DFT results

Task: estimate the DFT-r2SCAN result for Ni3Zn2 (R-3m).
Answer: average volume of nickel atoms by Bader partitioning 11.6 Å³ and average volume of zinc atoms by Bader partitioning 10.9 Å³

Task: estimate the DFT-r2SCAN result for Ti4MoN4 (I4/m).
Answer: average volume of titanium atoms by Bader partitioning 8.5 Å³, average volume of molybdenum atoms by Bader partitioning 17.0 Å³ and average volume of nitrogen atoms by Bader partitioning 10.7 Å³

Q: What does DFT-r2SCAN give for Ga2RhBa (Pmmn, no. 59)?
A: The average volume of barium atoms by Bader partitioning is 29.6 Å³, the average volume of rhodium atoms by Bader partitioning is 25.8 Å³ and the average volume of gallium atoms by Bader partitioning is 19.6 Å³.

Task: estimate the DFT-r2SCAN result for PdMnS4 (Imma, no. 74).
Answer: average volume of manganese atoms by Bader partitioning 9.0 Å³, average volume of palladium atoms by Bader partitioning 13.9 Å³ and average volume of sulfur atoms by Bader partitioning 23.4 Å³

Q: What does DFT-r2SCAN give for AgTa2O6 (P4/mmm)?
A: The average volume of silver atoms by Bader partitioning is 16.2 Å³, the average volume of tantalum atoms by Bader partitioning is 9.0 Å³ and the average volume of oxygen atoms by Bader partitioning is 14.1 Å³.

Q: What does DFT-r2SCAN give for GaCoMg (Pmmm, no. 47)?
A: The average volume of magnesium atoms by Bader partitioning is 7.5 Å³, the average volume of cobalt atoms by Bader partitioning is 21.6 Å³ and the average volume of gallium atoms by Bader partitioning is 20.2 Å³.

Q: What does r2SCAN+rVV10 give for C9H14CdN3NaO10 (P-1, no. 2)?
A: The average volume of sodium atoms by Bader partitioning is 8.9 Å³, the average volume of cadmium atoms by Bader partitioning is 16.4 Å³, the average volume of carbon atoms by Bader partitioning is 5.9 Å³, the average volume of oxygen atoms by Bader partitioning is 17.2 Å³, the average volume of nitrogen atoms by Bader partitioning is 11.1 Å³ and the average volume of hydrogen atoms by Bader partitioning is 4.1 Å³.

Q: What does DFT-r2SCAN give for Pd3YBa4O12 (R-3m, no. 166)?
A: The average volume of barium atoms by Bader partitioning is 23.4 Å³, the average volume of yttrium atoms by Bader partitioning is 11.4 Å³, the average volume of palladium atoms by Bader partitioning is 10.4 Å³ and the average volume of oxygen atoms by Bader partitioning is 13.2 Å³.

Q: What does DFT-r2SCAN give for PtNi3Co (P21/m, no. 11)?
A: The average volume of cobalt atoms by Bader partitioning is 10.6 Å³, the average volume of nickel atoms by Bader partitioning is 10.5 Å³ and the average volume of platinum atoms by Bader partitioning is 16.2 Å³.

Q: What does r2SCAN+rVV10 give for Al2Ag2TeSe3 (C2, no. 5)?
A: The average volume of silver atoms by Bader partitioning is 23.5 Å³, the average volume of aluminum atoms by Bader partitioning is 6.7 Å³, the average volume of tellurium atoms by Bader partitioning is 41.9 Å³ and the average volume of selenium atoms by Bader partitioning is 34.4 Å³.

Task: estimate the r2SCAN+rVV10 result for C6H4AgN3O3 (P-1).
Answer: average volume of silver atoms by Bader partitioning 18.8 Å³, average volume of carbon atoms by Bader partitioning 7.1 Å³, average volume of oxygen atoms by Bader partitioning 14.7 Å³, average volume of nitrogen atoms by Bader partitioning 14.4 Å³ and average volume of hydrogen atoms by Bader partitioning 3.7 Å³

Task: estimate the DFT-r2SCAN result for NiMoTi3 (Cmcm, no. 63).
Answer: average volume of titanium atoms by Bader partitioning 11.8 Å³, average volume of molybdenum atoms by Bader partitioning 21.3 Å³ and average volume of nickel atoms by Bader partitioning 17.5 Å³

Task: estimate the DFT-r2SCAN result for Al3V4Ti2N3 (C2/c, no. 15).
Answer: average volume of titanium atoms by Bader partitioning 9.7 Å³, average volume of vanadium atoms by Bader partitioning 10.9 Å³, average volume of aluminum atoms by Bader partitioning 17.3 Å³ and average volume of nitrogen atoms by Bader partitioning 10.0 Å³

Task: estimate the DFT-r2SCAN result for Zr3Co2CuAl3 (P-62m).
Answer: average volume of zirconium atoms by Bader partitioning 14.5 Å³, average volume of cobalt atoms by Bader partitioning 20.0 Å³, average volume of copper atoms by Bader partitioning 23.2 Å³ and average volume of aluminum atoms by Bader partitioning 12.6 Å³

Task: estimate the DFT-r2SCAN result for PtMgBa2O6 (Fm-3m, no. 225).
Answer: average volume of barium atoms by Bader partitioning 21.0 Å³, average volume of magnesium atoms by Bader partitioning 4.6 Å³, average volume of platinum atoms by Bader partitioning 10.8 Å³ and average volume of oxygen atoms by Bader partitioning 12.5 Å³

Q: What does DFT-r2SCAN give for LiLa2NbO6 (P21/c)?
A: The average volume of lithium atoms by Bader partitioning is 3.1 Å³, the average volume of lanthanum atoms by Bader partitioning is 17.9 Å³, the average volume of niobium atoms by Bader partitioning is 8.6 Å³ and the average volume of oxygen atoms by Bader partitioning is 13.6 Å³.

Q: What does r2SCAN+rVV10 give for SnBi2Se4 (Cmcm, no. 63)?
A: The average volume of bismuth atoms by Bader partitioning is 23.5 Å³, the average volume of tin atoms by Bader partitioning is 25.3 Å³ and the average volume of selenium atoms by Bader partitioning is 32.0 Å³.

Q: What does r2SCAN+U+rVV10 give for MnTlCs2Br6 (Fm-3m, no. 225)?
A: The average volume of cesium atoms by Bader partitioning is 40.2 Å³, the average volume of thallium atoms by Bader partitioning is 24.1 Å³, the average volume of manganese atoms by Bader partitioning is 11.5 Å³ and the average volume of bromine atoms by Bader partitioning is 37.9 Å³.

Task: estimate the DFT-r2SCAN result for CuRhSrSb2 (P4/nmm, no. 129).
Answer: average volume of strontium atoms by Bader partitioning 19.1 Å³, average volume of rhodium atoms by Bader partitioning 21.9 Å³, average volume of copper atoms by Bader partitioning 16.7 Å³ and average volume of antimony atoms by Bader partitioning 27.0 Å³

Task: estimate the DFT-r2SCAN result for In5RuCe (P4/mmm, no. 123).
Answer: average volume of cerium atoms by Bader partitioning 22.1 Å³, average volume of ruthenium atoms by Bader partitioning 21.9 Å³ and average volume of indium atoms by Bader partitioning 24.3 Å³

Q: What does DFT-r2SCAN give for AuAg2Y2 (I4/mmm, no. 139)?
A: The average volume of yttrium atoms by Bader partitioning is 15.8 Å³, the average volume of silver atoms by Bader partitioning is 23.5 Å³ and the average volume of gold atoms by Bader partitioning is 31.1 Å³.

Q: What does DFT-r2SCAN give for Zr3Tl2OF12 (R-3m, no. 166)?
A: The average volume of thallium atoms by Bader partitioning is 29.2 Å³, the average volume of zirconium atoms by Bader partitioning is 9.4 Å³, the average volume of oxygen atoms by Bader partitioning is 12.9 Å³ and the average volume of fluorine atoms by Bader partitioning is 13.2 Å³.

Task: estimate the DFT-r2SCAN result for Pd12Cu6In (R-3).
Answer: average volume of palladium atoms by Bader partitioning 15.6 Å³, average volume of copper atoms by Bader partitioning 11.5 Å³ and average volume of indium atoms by Bader partitioning 13.8 Å³

Q: What does DFT-r2SCAN give for Pt3TaY2Si4 (P-4m2, no. 115)?
A: The average volume of yttrium atoms by Bader partitioning is 15.1 Å³, the average volume of tantalum atoms by Bader partitioning is 16.3 Å³, the average volume of platinum atoms by Bader partitioning is 25.1 Å³ and the average volume of silicon atoms by Bader partitioning is 13.7 Å³.

Task: estimate the r2SCAN+U result for PuNi3Cs2F12 (C2/m, no. 12).
Answer: average volume of cesium atoms by Bader partitioning 36.9 Å³, average volume of nickel atoms by Bader partitioning 8.7 Å³, average volume of plutonium atoms by Bader partitioning 16.4 Å³ and average volume of fluorine atoms by Bader partitioning 14.8 Å³

Q: What does DFT-r2SCAN give for AlPdNb (Cmcm, no. 63)?
A: The average volume of niobium atoms by Bader partitioning is 15.8 Å³, the average volume of palladium atoms by Bader partitioning is 21.8 Å³ and the average volume of aluminum atoms by Bader partitioning is 9.1 Å³.

Task: estimate the DFT-r2SCAN result for AlNi6Hf (P4/mmm, no. 123).
Answer: average volume of hafnium atoms by Bader partitioning 11.8 Å³, average volume of nickel atoms by Bader partitioning 12.8 Å³ and average volume of aluminum atoms by Bader partitioning 5.2 Å³

Task: estimate the DFT-r2SCAN result for CuPd3Sr2 (R-3m, no. 166).
Answer: average volume of strontium atoms by Bader partitioning 17.8 Å³, average volume of palladium atoms by Bader partitioning 22.2 Å³ and average volume of copper atoms by Bader partitioning 16.5 Å³

Task: estimate the DFT-r2SCAN result for Ga3AuLa2 (Fmmm, no. 69).
Answer: average volume of lanthanum atoms by Bader partitioning 23.4 Å³, average volume of gold atoms by Bader partitioning 28.5 Å³ and average volume of gallium atoms by Bader partitioning 23.0 Å³

Q: What does r2SCAN+U give for LiV2O3(PO4) (P21)?
A: The average volume of lithium atoms by Bader partitioning is 3.1 Å³, the average volume of vanadium atoms by Bader partitioning is 7.3 Å³, the average volume of phosphorus atoms by Bader partitioning is 2.7 Å³ and the average volume of oxygen atoms by Bader partitioning is 13.8 Å³.

Q: What does DFT-r2SCAN give for Co2NiIr (I-4m2)?
A: The average volume of cobalt atoms by Bader partitioning is 10.1 Å³, the average volume of nickel atoms by Bader partitioning is 10.4 Å³ and the average volume of iridium atoms by Bader partitioning is 16.7 Å³.

Q: What does DFT-r2SCAN give for AlRh3Y2 (R-3m, no. 166)?
A: The average volume of yttrium atoms by Bader partitioning is 14.9 Å³, the average volume of rhodium atoms by Bader partitioning is 23.1 Å³ and the average volume of aluminum atoms by Bader partitioning is 7.7 Å³.